DFT results

- rhombohedral antimony(III) telluride (space group R-3m): r²SCAN+D4 volume of the conventional unit cell (hexagonal axes, 15 atoms) 496.6 Å³
- LaGa2 (space group Fd-3m): DFT-HSE06 unit cell volume (24 atoms) 524.1 Å³, volume per atom 21.84 Å³
- Ag2PdO3 (space group Imma): DFT-r2SCAN unit cell volume (24 atoms) 404.9 Å³
- Mn2TiIrO6 (space group R3): r²SCAN+U cell volume V (hexagonal axes) 328.5 Å³, number of formula units Z 3, volume per atom 10.95 Å³
- YRh(BO3)2 (space group R-3): r²SCAN+rVV10 unit cell volume (hexagonal axes) 310.2 Å³, number of formula units Z 3, volume per atom 10.34 Å³
- A15 trichromium silicide: DFT-PBEsol cell volume 89.04 Å³, number of formula units Z 2
- SnPbNa2 (space group P63/mmc): PET-OMat-S (machine-learned potential) volume of the conventional unit cell (8 atoms) 248.5 Å³
- Al2AsBi (space group P-4m2): DFT-PBE cell volume (Z = 1) 112.0 Å³
- Zn3NbMg2 (space group P4/mmm): MACE-MPA-0 (machine-learned potential) (remark: doubtful: it relaxed to a cell whose proportions differ from the given one's by over 8%) cell volume (Z = 1) 101.6 Å³
- SrCaCu2 (space group Amm2): DFT-r2SCAN unit cell volume 207.8 Å³, number of formula units Z 2, volume per atom 25.98 Å³
- SnHf3O8 (space group Cmmm): DFT-PBEsol unit cell volume (24 atoms) 258.4 Å³
- La4Ru4Si3Ge (space group I4mm): OFR2 unit cell volume 509.5 Å³, number of formula units Z 2, volume per atom 21.23 Å³
- Mg5CdTe6 (space group Cm): DFT-PBEsol unit cell volume (Z = 2) 805.2 Å³, volume per atom 33.55 Å³
- Sr4Sb2O (space group I4mm): DFT-r2SCAN conventional cell volume (14 atoms) 429.9 Å³, volume per atom 30.71 Å³
- YMnInTe3 (space group Cmcm): r²SCAN+rVV10 unit cell volume 753.6 Å³, number of formula units Z 4
- Al2In3P2Sb3 (space group R3m): HISS unit cell volume (hexagonal axes) 849.7 Å³, number of atoms in the cell 30
- Fe2NiCl6 (space group P-3m1): r²SCAN+U+rVV10 cell volume 377.6 Å³, number of atoms in the cell 18
- RhCu2Al4 (space group C2/m): PET-OMat-S (machine-learned potential) unit-cell volume (Z = 2) 198.0 Å³
- Ti3La4O12 (space group R-3): DFT-PBEsol unit-cell volume (hexagonal axes) 687.4 Å³, number of atoms in the cell 57
- BiVLi2O6 (space group R3): DFT-PBEsol unit cell volume (hexagonal axes) 330.4 Å³, number of atoms in the cell 30, volume per atom 11.01 Å³
- TcCsRb2O4 (space group I-4): DFT-PBEsol unit cell volume (Z = 2) 351.6 Å³, volume per atom 21.97 Å³
- TiVO3 (space group R3c): PET-OMat-S (machine-learned potential) (remark: not the ground state) unit cell volume (hexagonal axes, Z = 6) 328.0 Å³, volume per atom 10.93 Å³
- AgBSe2 (space group P-1): HSE06+D3 conventional cell volume 200.4 Å³, number of atoms in the cell 8
- InRb2CsBr2Cl2 (space group P2/m): r²SCAN+rVV10 unit cell volume 308.0 Å³, number of atoms in the cell 8
- Cu4Ti3 (space group I4/mmm): SevenNet-l3i5 (machine-learned potential) unit cell volume 195.7 Å³, number of atoms in the cell 14
- AlTaN (space group P4/nmm): DFT-r2SCAN volume of the conventional unit cell (6 atoms) 78.69 Å³, volume per atom 13.11 Å³
- tungsten oxytetrafluoride (space group P-1): r²SCAN+rVV10 cell volume V (Z = 4) 324.0 Å³
- Sn2Sb2Te3Se2 (space group Cm): DFT (LDA) volume of the unit cell 540.4 Å³, number of formula units Z 2
- lithium hydride (space group R3m): BLYP conventional cell volume (hexagonal axes, Z = 6) 100.2 Å³, volume per atom 8.354 Å³
- IrTi3Zr2 (space group R-3m): DFT-r2SCAN cell volume V (hexagonal axes) 329.8 Å³, number of formula units Z 3
- A15 AuNb3: PET-OMAD-S (machine-learned potential) volume of the conventional unit cell 138.5 Å³, number of formula units Z 2
- Zn6NbTa (space group Pmm2): SevenNet-l3i5 (machine-learned potential) cell volume V 127.5 Å³, number of formula units Z 1